Computed values

With PET-MAD, harmonic, at constant volume, on a structure that the potential relaxed and DFT didn't, we obtain for GaY2LaO6 (Cmc2_1) a lattice specific heat Cv at 298 K (harmonic phonons, ML potential) of 202 J/(mol K).
With PET-OMat, harmonic, at constant volume, on a structure that the potential relaxed and DFT didn't, we obtain for Mo2NiO7 (C2/c) a lattice specific heat Cv at 298 K (harmonic phonons, ML potential) of 188 J/(mol K).
With a learned potential, harmonic, at constant volume, without any electrons' part, on a structure that the potential relaxed and DFT didn't, we obtain for Nb7FeLi24O32 (R3m) (element: Fe) a lattice specific heat Cv at 298 K (harmonic phonons, ML potential) of 1184 J/(mol K).
Calculations on BaMn2Sn2 (I4/mmm) with a learned potential, harmonic, at constant volume, without any electrons' part, on a structure that the potential relaxed and DFT didn't yield a lattice specific heat Cv at 298 K (harmonic phonons, ML potential) of 121.0 J/(mol K).
With a learned potential, harmonic, at constant volume, without any electrons' part, on a structure that the potential relaxed and DFT didn't, we obtain for BiLuO3 (R3c) a lattice specific heat Cv at 298 K (harmonic phonons, ML potential) of 103.5 J/(mol K).
With PET-MAD, harmonic, at constant volume, on a structure that the potential relaxed and DFT didn't, we obtain for SnOS (I4/m) a lattice specific heat Cv at 298 K (harmonic phonons, ML potential) of 62.7 J/(mol K).
With a learned potential, harmonic, at constant volume, without any electrons' part, on a structure that the potential relaxed and DFT didn't, we obtain for Hf3TiN2 (Amm2) a lattice specific heat Cv at 298 K (harmonic phonons, ML potential) of 123.6 J/(mol K).
With PET-MAD, harmonic, at constant volume, on a structure that the potential relaxed and DFT didn't, we obtain for WNbGaO6 (P-1) a lattice specific heat Cv at 298 K (harmonic phonons, ML potential) of 168.3 J/(mol K).